Compound; Space group; Case; Method; Result
BiSe₂; C2/m; substitutional N on the Se site (N_Se), Wyckoff site 4i, x = 0.42, y = 0, z = 0.04; r2SCAN+rVV10 with HSE06 band edges; "(+3/+2) thermodynamic transition level above the valence band edge 0.14 eV; (+3/+2) thermodynamic transition level below the conduction band edge 0.65 eV; (+2/+1) thermodynamic transition level above the valence band edge 0.20 eV; (+2/+1) thermodynamic transition level below the conduction band edge 0.60 eV; (+1/0) thermodynamic transition level above the valence band edge 0.25 eV; (+1/0) thermodynamic transition level below the conduction band edge 0.54 eV"
BaBS₃; P2₁/c; -; r2SCAN+rVV10; mean atomic volume 27.6 Å³ per atom
CsYSnI₆; P312; -; r2SCAN+rVV10; "zz component of the Cs electric-field-gradient tensor in its principal axis system -0.71 ×10²¹ V/m²; EFG asymmetry (Cs) 0.00; size of the Cs NMR quadrupolar coupling C_Q 0.059 MHz; highest pure quadrupole resonance frequency of cesium 0.013 MHz; zz component of the Y electric-field-gradient tensor in its principal axis system -1.02 ×10²¹ V/m²; EFG asymmetry (Y) 0.00"
ZnSnO₂; C2/m; electrons in the conduction band; r2SCAN + SOC; "maximum power factor per unit relaxation time (PF/τ) at 300 K 5.9 ×10¹⁰ W/(m K² s); maximum power factor per unit relaxation time (PF/τ) at 600 K 14 ×10¹⁰ W/(m K² s); maximum power factor per unit relaxation time (PF/τ) at 900 K 21 ×10¹⁰ W/(m K² s)"
La6IrTe2; P31m; neutral Ir-on-Te antisite, 27-atom cell, from the pure elements; r2SCAN+D3(BJ); energy of formation 3.17 eV
Ag3SbF12; P-1; (1-10) surface, ending in F over F and F, from the bulk band edges; HSE; surface electron affinity 7.35 eV
SrAgSb; P2₁/m; -; r2SCAN+rVV10; "average Sr Bader charge 1.38 e; average Ag Bader charge -0.24 e; average Sb Bader charge -1.14 e"
TlZnSnBr₅; C2/c; -; r2SCAN+rVV10; "zz component of the Tl electric-field-gradient tensor in its principal axis system 13.5 ×10²¹ V/m²; EFG asymmetry (Tl) 0.37; zz component of the Zn electric-field-gradient tensor in its principal axis system -1.37 ×10²¹ V/m²; EFG asymmetry (Zn) 0.33; size of the Zn NMR quadrupolar coupling C_Q 4.04 MHz; highest pure quadrupole resonance frequency of zinc 1.19 MHz"